Simulation summary

r2SCAN+rVV10 gives Sr₃Ag₈TiNb₃O₁₃ in C2 (wavelength: 633, thickness: 10) a CIELAB a* of 21, a CIELAB b* of 28, a CIELAB chroma of 35, a solar absorptivity of a planar surface of 53 %, a visible light transmittance of a film 10 nm thick of 57 % and an energy width of the hyperbolic regime of 1.15 eV.